Task: estimate the r2SCAN with HSE06 band edges result for Al on Mg's site in MgBeSe2 in I-42d (in the growth that favours it most) (remark: further charges may be stable).
Answer: formation energy with Fermi level at valence band top (charge +1) -1.89 eV and formation energy with Fermi level at valence band top (charge -1) 5.08 eV

Task: estimate the r2SCAN+rVV10 with HSE06 band edges result for Sn_{i} in ZrSnF6 in P2/c (at the chemical potential limit most favorable to the defect).
Answer: formation energy with Fermi level at valence band top (charge +4) -5.44 eV, formation energy with Fermi level at valence band top (charge +3) -3.89 eV, formation energy with Fermi level at valence band top (charge +2) -2.87 eV, formation energy with Fermi level at valence band top (charge 0) 3.02 eV and formation energy with Fermi level at valence band top (charge -1) 6.92 eV

Q: What does r2SCAN+rVV10 with HSE06 band edges give for Se on Cd's site in zinc-blende CdSe in F-43m (in the growth that favours it most)?
A: The formation energy with Fermi level at valence band top (charge +2) is 0.82 eV, the formation energy with Fermi level at valence band top (charge +1) is 0.94 eV, the formation energy with Fermi level at valence band top (charge 0) is 1.47 eV, the formation energy with Fermi level at valence band top (charge -1) is 2.87 eV and the formation energy with Fermi level at valence band top (charge -2) is 4.38 eV.

Q: What does r2SCAN with HSE06 band edges give for Li on Sr's site in SrV2O6 in C2/m (in the growth that favours it most) (remark: further charges may be stable; The perfect crystal gains by a distortion that a defect or a carrier set off in another calculation, so it is probably unstable at 0 K, and these numbers are for the undistorted form)?
A: The formation energy with Fermi level at valence band top (charge +2) is -1.46 eV, the formation energy with Fermi level at valence band top (charge +1) is -0.12 eV, the formation energy with Fermi level at valence band top (charge 0) is 1.63 eV and the formation energy with Fermi level at valence band top (charge -1) is 2.58 eV.

Task: estimate the r2SCAN with HSE06 band edges result for As_{Ge} in Sr2GeO4 in Pna21 (Wyckoff position 4a at (0.02, 0.27, 0.65), chemical potentials most favourable to the defect).
Answer: formation energy with Fermi level at valence band top (charge +1) -3.45 eV and formation energy with Fermi level at valence band top (charge -1) 4.38 eV

Q: What does r2SCAN with HSE06 band edges give for V_{Ag} in Ag2BeSiSe4 in I-4 (growth environment most conducive to this defect, lattice site 2c (0, 0.5, 0.25))?
A: The formation energy with Fermi level at valence band top (charge 0) is 0.91 eV and the formation energy with Fermi level at valence band top (charge -1) is 1.00 eV.

Task: estimate the r2SCAN with HSE06 band edges result for H_{i} in LaBiO4 in C2/c (host decomposition products as atomic reservoirs) (remark: further charges may be stable).
Answer: formation energy with Fermi level at valence band top (charge +1) -1.72 eV and formation energy with Fermi level at valence band top (charge -1) 2.81 eV

Task: estimate the r2SCAN+rVV10 with HSE06 band edges result for H_{i} in Ta2PdS6 in C2/m (at the chemical potential limit most favorable to the defect).
Answer: formation energy with Fermi level at valence band top (charge +1) 0.62 eV, formation energy with Fermi level at valence band top (charge 0) 0.91 eV and formation energy with Fermi level at valence band top (charge -1) 1.95 eV

Task: estimate the r2SCAN with HSE06 band edges result for Mg_{Al} in AgCuAl2O4 in P-6m2 (at the chemical potential limit most favorable to the defect) (remark: further charges may be stable).
Answer: formation energy with Fermi level at valence band top (charge -1) 1.30 eV

Task: estimate the r2SCAN+rVV10 with HSE06 band edges result for Se on Te's site in Ge2TeSe in R3m (in the growth that favours it most).
Answer: formation energy with Fermi level at valence band top (charge 0) 0.07 eV and formation energy with Fermi level at valence band top (charge -2) 0.62 eV

Q: What does r2SCAN+rVV10 with HSE06 band edges give for Y_{Sc} in Rb2YScTe4 in P2/m (at the chemical potential limit most favorable to the defect)?
A: The formation energy with Fermi level at valence band top (charge 0) is -0.02 eV.

Task: estimate the r2SCAN with HSE06 band edges result for N_{As} in Ti2Ir2BiAs in Pm (Wyckoff position 1a at (0.99, 0, 0.51), chemical potentials most favourable to the defect) (remark: further charges may be stable).
Answer: formation energy with Fermi level at valence band top (charge -1) 6.79 eV, formation energy with Fermi level at valence band top (charge -2) 7.12 eV, formation energy with Fermi level at valence band top (charge -3) 7.89 eV and formation energy with Fermi level at valence band top (charge -4) 9.19 eV

Q: What does r2SCAN with HSE06 band edges give for O_{F} in LiSeF5 in Cc (Wyckoff position 4a at (0.33, 0.48, 0.3), chemical potentials most favourable to the defect)?
A: The formation energy with Fermi level at valence band top (charge 0) is 0.81 eV and the formation energy with Fermi level at valence band top (charge -1) is 4.23 eV.

Q: What does r2SCAN+rVV10 with HSE06 band edges give for Si_{Al} in Cu2InAlTe4 in I-4 (at the chemical potential limit most favorable to the defect)?
A: The formation energy with Fermi level at valence band top (charge +1) is 0.08 eV, the formation energy with Fermi level at valence band top (charge 0) is 1.23 eV and the formation energy with Fermi level at valence band top (charge -1) is 2.45 eV.

Task: estimate the r2SCAN with HSE06 band edges result for H_{i} in PbZrO3 in Pbam (at the chemical potential limit most favorable to the defect) (remark: further charges may be stable).
Answer: formation energy with Fermi level at valence band top (charge +1) -1.17 eV and formation energy with Fermi level at valence band top (charge -1) 4.71 eV

Q: What does r2SCAN with HSE06 band edges give for Cl_{O} in beta-K2SO4-type Ba2SiO4 (growth environment most conducive to this defect, lattice site 4c (0.19, 0.25, 0.43)) (remark: further charges may be stable)?
A: The formation energy with Fermi level at valence band top (charge 0) is 3.89 eV and the formation energy with Fermi level at valence band top (charge -1) is 8.83 eV.

Task: estimate the r2SCAN with HSE06 band edges result for V_{Sb} in CuPdSbS3 in P212121 (at the chemical potential limit most favorable to the defect) (remark: further charges may be stable).
Answer: formation energy with Fermi level at valence band top (charge +1) 1.36 eV, formation energy with Fermi level at valence band top (charge 0) 1.86 eV, formation energy with Fermi level at valence band top (charge -1) 2.36 eV, formation energy with Fermi level at valence band top (charge -2) 2.86 eV and formation energy with Fermi level at valence band top (charge -3) 3.90 eV

Task: estimate the r2SCAN+rVV10 with HSE06 band edges result for V_{S} in Sr5SeS4 in C2/m (4i site at (0.4, 0, 0.1), under the growth conditions most favorable for the defect) (remark: further charges may be stable).
Answer: formation energy with Fermi level at valence band top (charge +2) -3.79 eV, formation energy with Fermi level at valence band top (charge +1) -2.31 eV and formation energy with Fermi level at valence band top (charge 0) 0.46 eV

Task: estimate the r2SCAN with HSE06 band edges result for Ca_{Mo} in scheelite-type CaMoO4 (at the chemical potential limit most favorable to the defect).
Answer: formation energy with Fermi level at valence band top (charge +1) 3.65 eV, formation energy with Fermi level at valence band top (charge 0) 5.58 eV and formation energy with Fermi level at valence band top (charge -1) 7.57 eV

Q: What does r2SCAN with HSE06 band edges give for Mn on Sc's site in B-type Sc2O3 in C2/m (site 4i at 0.47 0 0.18, in the growth that favours it most) (remark: further charges may be stable)?
A: The formation energy with Fermi level at valence band top (charge +1) is -2.18 eV and the formation energy with Fermi level at valence band top (charge -1) is 3.55 eV.

Q: What does r2SCAN+rVV10 with HSE06 band edges give for Si_{Ga} in AgGaSiSe4 in I-4 (at the chemical potential limit most favorable to the defect) (remark: further charges may be stable)?
A: The formation energy with Fermi level at valence band top (charge +1) is -0.59 eV and the formation energy with Fermi level at valence band top (charge -1) is 3.36 eV.

Q: What does r2SCAN with HSE06 band edges give for V_{O} in orthorhombic Y2W3O12 (defect on 8d at 0.24, 0.18, 0.48, under the growth conditions where it forms most easily)?
A: The formation energy with Fermi level at valence band top (charge +2) is -4.10 eV, the formation energy with Fermi level at valence band top (charge +1) is -0.38 eV, the formation energy with Fermi level at valence band top (charge 0) is 3.08 eV and the formation energy with Fermi level at valence band top (charge -1) is 8.96 eV.

Q: What does r2SCAN+rVV10 with HSE06 band edges give for Cl_{S} in AuPS4 in P-1 (2i site at (0.33, 0.97, 0.83), under the growth conditions most favorable for the defect)?
A: The formation energy with Fermi level at valence band top (charge +1) is 0.43 eV, the formation energy with Fermi level at valence band top (charge 0) is 1.01 eV and the formation energy with Fermi level at valence band top (charge -1) is 2.45 eV.

Task: estimate the r2SCAN with HSE06 band edges result for Al_{Sn} in Zn2SnSiP4 in I-4 (at the chemical potential limit most favorable to the defect).
Answer: formation energy with Fermi level at valence band top (charge +1) 1.25 eV, formation energy with Fermi level at valence band top (charge 0) 0.87 eV and formation energy with Fermi level at valence band top (charge -1) 0.91 eV

Q: What does r2SCAN+rVV10 with HSE06 band edges give for Mn_{Hg} in BaHgSe2 in Pmc21 (2b (0.5 0.14 0.51), allowed μ_i giving the lowest defect E_form)?
A: The formation energy with Fermi level at valence band top (charge -1) is 1.94 eV.

Task: estimate the r2SCAN with HSE06 band edges result for N_{O} in Al3O3N in R-3m (at the chemical potential limit most favorable to the defect).
Answer: formation energy with Fermi level at valence band top (charge +3) 1.14 eV and formation energy with Fermi level at valence band top (charge -1) 3.79 eV

Task: estimate the r2SCAN+rVV10 with HSE06 band edges result for V_{O} in C15H18N2O2S in P-1 (Wyckoff position 2i (0.37, 0.4, 0.71), chemical potentials set by the decomposition products).
Answer: formation energy with Fermi level at valence band top (charge +1) -0.26 eV and formation energy with Fermi level at valence band top (charge 0) 0.09 eV

Q: What does r2SCAN with HSE06 band edges give for Er_{Hf} in Hf2N2S in P-3m1 (at the chemical potential limit most favorable to the defect)?
A: The formation energy with Fermi level at valence band top (charge 0) is 1.42 eV and the formation energy with Fermi level at valence band top (charge -1) is 1.43 eV.

Task: estimate the r2SCAN with HSE06 band edges result for V_{S} in CuHg2InS4 in Pmn21 (Wyckoff position 2a at (0, 0.16, 0.65), chemical potentials most favourable to the defect) (remark: further charges may be stable).
Answer: formation energy with Fermi level at valence band top (charge +2) 0.59 eV, formation energy with Fermi level at valence band top (charge 0) 1.16 eV and formation energy with Fermi level at valence band top (charge -1) 2.36 eV

Task: estimate the r2SCAN with HSE06 band edges result for Be_{Al} in delafossite AgAlO2 in R-3m (host decomposition products as atomic reservoirs).
Answer: formation energy with Fermi level at valence band top (charge 0) 3.18 eV and formation energy with Fermi level at valence band top (charge -1) 3.34 eV

Task: estimate the r2SCAN+rVV10 with HSE06 band edges result for interstitial Ge in delta-GeS2 in I41/acd (in the growth that favours it most) (remark: further charges may be stable).
Answer: formation energy with Fermi level at valence band top (charge +4) -0.47 eV, formation energy with Fermi level at valence band top (charge +3) -0.65 eV, formation energy with Fermi level at valence band top (charge +2) -1.12 eV, formation energy with Fermi level at valence band top (charge +1) 0.80 eV and formation energy with Fermi level at valence band top (charge 0) 1.88 eV

Task: estimate the r2SCAN with HSE06 band edges result for Li_{Zn} in Cd2ZnO3 in Imm2 (at the chemical potential limit most favorable to the defect).
Answer: formation energy with Fermi level at valence band top (charge +1) 1.66 eV and formation energy with Fermi level at valence band top (charge -1) 2.14 eV